When Rb4Ni7In2 (space group R-3m) is calculated with DFT (PBE), the unit cell volume (hexagonal axes) is 962.1 Å³ and the number of atoms in the cell is 39.
We ran DFT (PBEsol) on SrZnCl4 (space group I41/a) and found that its unit cell volume is 590.6 Å³, its number of formula units Z is 4 and its volume per atom is 24.61 Å³.
When In2GaAl3P6 (space group P31m) is calculated with HSE06 hybrid DFT, the unit cell volume (Z = 1) is 265.1 Å³ and the volume per atom is 22.09 Å³.
When copper (Cu) (space group I4/mmm) is calculated with EAM (force field) (remark: doubtful: it relaxed to a cell whose proportions differ from the given one's by over 8%), the unit cell volume is 24.83 Å³ and the number of atoms in the cell is 2.